Calculated properties

GdCd₇Zn₈GeTe₇Se₈ [No. 160]
functional: r²SCAN+rVV10
remark: the magnetic order is undecided
net magnetic moment: 8.0 μB per formula unit

VNbO4 [Cmmm]
functional: AM05
remark: other calculations of this phase find no net moment
net magnetic moment: 1.83 μB per formula unit

AgCu2GaO4 [I-42m]
functional: PBEsol+U
remark: another spin order may be lower
net magnetic moment: 2.0 μB per formula unit

In₅SnO₆(OH)₆ [No. 1]
functional: r2SCAN
net magnetic moment: 0.00 μB per formula unit

CuMn₂Co₃O₈ [No. 166]
functional: r2SCAN
net magnetic moment: 0.00 μB per formula unit

VO(S₂O₇)(SO₄) [No. 2]
functional: r²SCAN+rVV10
net magnetic moment: 1.00 μB per formula unit

TeSeO₃ [No. 62]
functional: r2SCAN
net magnetic moment: 0.00 μB per formula unit

FrAcPo₂ [No. 225]
functional: r²SCAN+rVV10
net magnetic moment: 0.00 μB per formula unit

K₃LiNiCl₆ [No. 166]
functional: r²SCAN+U+rVV10
net magnetic moment: 0.00 μB per formula unit

Cs₃CuF₆ [No. 2]
functional: HSE06
remark: another spin order may be lower
net magnetic moment: 2.0 μB per formula unit

Bi₄Se₂S [No. 166]
functional: r²SCAN+D4
net magnetic moment: 0.00 μB per formula unit

HfRhSn [P-62m]
functional: r2SCAN
net magnetic moment: 0.00 μB per formula unit

Ga27As26N [F-43m]
functional: HSE06
net magnetic moment: 0.00 μB per formula unit

CsLiBeTe₂ [No. 67]
functional: r²SCAN+rVV10
net magnetic moment: 0.00 μB per formula unit

Fe₅CoNi₄ [No. 10]
functional: PBEsol
remark: another spin order may be lower
net magnetic moment: 16.25 μB per formula unit

USeCl [No. 2]
functional: r²SCAN+rVV10
net magnetic moment: 3.0 μB per formula unit

W₄Si₁₁N₂₀ [No. 164]
functional: r2SCAN
net magnetic moment: 0.00 μB per formula unit

AgVTe₃O₁₂ [No. 3]
functional: r2SCAN
net magnetic moment: 0.00 μB per formula unit

Ce₃Tl₅ [No. 63]
functional: r2SCAN
net magnetic moment: 1.06 μB per formula unit

Sr₃Fe₂TiO₉ [No. 123]
functional: r2SCAN
remark: the magnetic order is undecided
net magnetic moment: 7.96 μB per formula unit

Ba₂AlPaO₆ [No. 225]
functional: r2SCAN
net magnetic moment: 0.00 μB per formula unit

Ba₂SrBiO₆ [No. 14]
functional: r2SCAN
net magnetic moment: 1.0 μB per formula unit

V₃CrPd₁₂ [No. 123]
functional: r2SCAN
net magnetic moment: 0.00 μB per formula unit

K₃Re₂OBr₁₀ [No. 139]
functional: PBE
remark: another spin order may be lower
net magnetic moment: 2.79 μB per formula unit